Calculated properties

Within hybrid DFT (HSE06), Pb2AlTaO6 in Fm-3m is found to have a theoretical min. direct gap of 3.784 eV.
C$_{12}$H$_{14}$N$_2$O$_8$S$_2$ in P2$_1$/c, #14 was studied in r2SCAN+rVV10, where its energy offset between the first and second valence bands equals 0.00 eV.
Au$_2$Ag$_2$Sr in I4/mmm, #139 was studied in PET-MAD-S 1.6 (machine-learned potential) (remark: without LO-TO splitting), where its maximum zone-center phonon frequency (no LO-TO splitting) equals 138 cm^-1.
Fe3Ni2Ir4 in C2/m was studied in DFT (r2SCAN), where its Fe 3d partial density of states at the Fermi level per eV per Fe atom equals 0.61, its Ni 3d partial density of states at the Fermi level per eV per Ni atom equals 0.88 and its Ir 5d partial density of states at the Fermi level per eV per Ir atom equals 0.79.